{"formula": "χ-WCo3", "case": "-3% biaxial (0001) strain at constant perpendicular cell length", "xc": "EAM (force field)", "remark": "without LO-TO splitting", "highest optical phonon frequency at Γ [cm^-1]": 334}
{"formula": "Cs4Rb3NaF8", "sg": "R-3m", "xc": "r2SCAN + SOC", "r²SCAN energy gap with spin-orbit interaction [eV]": 6.10}
{"formula": "lanthanum iron germanide (La6FeGe2)", "sg": "P-62m, hexagonal", "xc": "r2SCAN", "ρλ product along the least favorable axis [×10⁻¹⁶ Ω m²]": 57.2}
{"formula": "ordered In0.5Ga0.25Al0.25Sb", "sg": "Cm, monoclinic", "xc": "PET-OMAD-S (machine-learned potential)", "bulk modulus B_0 [GPa]": 45}
{"formula": "rhenium germanide (Re3Ge7)", "sg": "Cmcm, orthorhombic", "xc": "r2SCAN", "unscreened Drude ħω_p [eV]": 1.37, "lowest principal unscreened plasma frequency [eV]": 1.00, "energy of the lowest plasmon mode [eV]": 20.45, "interband absorption onset energy [eV]": 0.39, "solar absorptance of an opaque sample [%]": 53, "luminous transmittance T_lum for a 10 nm thin film [%]": 22}
{"formula": "intermetallic Sr3Zn2In", "sg": "P4/mmm, tetragonal", "xc": "r2SCAN", "distance between the nearest strontium and zinc atoms [angstrom]": 3.36, "distance between the nearest strontium and indium atoms [angstrom]": 3.49}
{"formula": "intermetallic Ag2AuZn3", "sg": "Fmmm, orthorhombic", "xc": "r2SCAN", "imaginary part of the interband dielectric function at 3 eV": 9.0, "imaginary part of the interband dielectric function at 5 eV": 3.4}
{"formula": "Pb3GeSe4", "sg": "C2/m, monoclinic", "xc": "r2SCAN+rVV10", "crystal density [g/cm³]": 6.976, "mean nearest-neighbour distance [angstrom]": 2.653, "lattice parameter a [angstrom]": 13.95, "length of lattice vector b [angstrom]": 8.137, "lattice constant c [angstrom]": 9.610, "∠(a, c) of the conventional cell [°]": 118.1}
{"formula": "RbGdTe2O8", "sg": "C2/c, monoclinic", "xc": "r2SCAN", "total magnetic moment per atom [μ_B/atom]": 0.00}
{"formula": "Ag2HgSiS2Se2", "sg": "Fmm2", "xc": "PET-OMAD-S (machine-learned potential)", "lowest optical phonon frequency at Γ (imaginary shown as negative) [cm^-1]": 23.26}
{"formula": "potassium hydrogen disilicate (KSi2O4(OH))", "sg": "C2/m, monoclinic", "xc": "r2SCAN", "average volume of potassium atoms by Bader partitioning [Å3]": 20.4, "average volume of hydrogen atoms by Bader partitioning [Å3]": 1.2, "average volume of silicon atoms by Bader partitioning [Å3]": 2.8, "average volume of oxygen atoms by Bader partitioning [Å3]": 18.5}
{"formula": "intermetallic Ni2Pd2Sn3", "sg": "Amm2, orthorhombic", "xc": "PBEsol", "volume [A^3/atom]": 17.4}
{"formula": "KH2F4", "sg": "P-1", "xc": "r2SCAN+rVV10", "average volume of potassium atoms by Bader partitioning [Å3]": 18.7, "average volume of hydrogen atoms by Bader partitioning [Å3]": 0.9, "average volume of fluorine atoms by Bader partitioning [Å3]": 16.1}
{"formula": "cesium yttrium protactinium selenide (Cs2Y2PaSe6)", "sg": "C2/m, monoclinic", "xc": "r2SCAN+rVV10", "conduction-band effective mass [m₀]": 1.70}
{"formula": "K2CuP2O7", "sg": "P-421m, tetragonal", "xc": "r2SCAN and HSE06", "ε_∞": 2.43, "ionic permittivity": 3.08, "refractive index n": 1.56, "birefringence": 0.101, "reflectivity below the band gap": 0.048, "electronic dipole polarizability [Å³ per formula unit]": 13.8}
{"formula": "HfZrSe2Te2", "sg": "P-3m1", "xc": "HSE06+D3(BJ)", "volume [A^3/atom]": 25.8}
{"formula": "LaAg2CuF8", "sg": "P-1", "xc": "r2SCAN", "remark": "has imaginary modes; without LO-TO splitting", "highest optical phonon frequency at Γ [cm^-1]": 524}
{"formula": "intermetallic Pd3PtBi2", "sg": "Immm, orthorhombic", "xc": "r2SCAN", "ratio of absorption cross-section to particle volume for a small sphere suspended in water at wavelengths of 400 to 700 nm [μm²/μm³]": 14, "ratio of absorption cross-section to particle volume for a small sphere suspended in water at wavelengths of 700 to 1350 nm [μm²/μm³]": 3.6}
{"formula": "intermetallic RbAgSn", "sg": "I4/mmm, tetragonal", "xc": "r2SCAN", "volume [A^3/atom]": 33.3}
{"formula": "Mg2GeS4", "sg": "Fd-3m, cubic", "xc": "PBEsol", "lowest optical phonon frequency at Γ (imaginary shown as negative) [cm^-1]": 98.38}
{"formula": "dicalcium aluminosilicate (Ca2Al2SiO7)", "sg": "P21, monoclinic", "xc": "r2SCAN", "phonon cutoff frequency [cm^-1]": 1060, "frequency of the highest longitudinal optical (LO) mode at the Γ point [cm^-1]": 1060, "centroid of the phonon DOS [cm^-1]": 447, "first-moment Debye temperature [K]": 857, "largest phonon band gap [cm^-1]": 71, "zero-point energy (ZPE) [meV atom⁻¹]": 83.1}
{"formula": "YSnF7", "sg": "P21/c", "xc": "r2SCAN", "calculated band gap [eV]": 6.23}
{"formula": "double perovskite barium calcium tungsten oxide", "sg": "Fm-3m, cubic", "xc": "BEEF-vdW", "lowest optical phonon frequency at Γ (imaginary shown as negative) [cm^-1]": -83.47}
{"formula": "intermetallic Ba2Pt3ZnGa4", "sg": "P-4m2, tetragonal", "xc": "r2SCAN", "CIE L*": 82, "CIELAB a*": -7, "colour coordinate b*": 8, "colour coordinate C* (CIELAB)": 11}
{"formula": "strontium palladium copper silicide (Sr2PdCu4Si3)", "sg": "P-4m2, tetragonal", "xc": "r2SCAN", "imaginary part of the interband dielectric function at 0.5 eV": 66, "imaginary part of the interband dielectric function at 0.75 eV": 37, "imaginary part of the interband dielectric function at 1 eV": 27, "imaginary part of the interband dielectric function at 1.25 eV": 17, "imaginary part of the interband dielectric function at 1.5 eV": 15, "imaginary part of the interband dielectric function at 2 eV": 11}
{"formula": "C18H12F4I2N2", "sg": "P-1, triclinic", "xc": "r2SCAN+rVV10", "44 component of the elastic stiffness tensor in Voigt notation [GPa]": 13.6, "55 component of the elastic stiffness tensor in Voigt notation [GPa]": 11.2, "66 component of the elastic stiffness tensor in Voigt notation [GPa]": 25.3, "14 component of the elastic stiffness tensor in Voigt notation [GPa]": 10.5, "15 component of the elastic stiffness tensor in Voigt notation [GPa]": -9.3, "16 component of the elastic stiffness tensor in Voigt notation [GPa]": -15.7}
{"formula": "La2NiO4", "sg": "P42/ncm", "xc": "a search for hops corrected in HSE06 (with a learned potential, which alone relaxed some or all structures)", "remark": "here with no correction for the supercell's size", "E_m(V_O) for 3D percolation (HSE06) [eV]": 0.75}
{"formula": "zinc nickel tin oxide (ZnNiSnO4)", "sg": "Imma, orthorhombic", "case": "600 K", "xc": "r2SCAN+U", "cutoff frequency for 50% of the phonon heat transport in 100 nm grains [cm^-1]": 83, "cutoff frequency for 90% of the phonon heat transport in 100 nm grains [cm^-1]": 216}
{"formula": "intermetallic NbPt4", "sg": "I4/m, tetragonal", "xc": "r2SCAN+SOC", "calculated band gap [eV]": 0.00}
{"formula": "gold indium tin antimonide (AuIn2Sn2Sb)", "sg": "R-3m, rhombohedral", "xc": "PBEsol", "volume [A^3/atom]": 25.0}
{"formula": "NbMnRhAl", "sg": "F-43m", "xc": "PBEsol", "lowest optical phonon frequency at Γ (imaginary shown as negative) [cm^-1]": 203.2}
{"formula": "a-Al42.86O42.86N14.29", "case": "Cl replacing O, mean of the individual site values, E_F at the valence band top, Δμ = 0 relative to the Cl2 and O2 molecules", "xc": "r2SCAN", "remark": "the same calculation in HSE06 failed its lab check in oxides; a learned potential made the glass", "ΔH_f of the defect, charge state +1 [eV]": 2.41, "ΔH_f of the defect, charge state 0 [eV]": 6.08, "ΔH_f of the defect, charge state -1 [eV]": 9.60}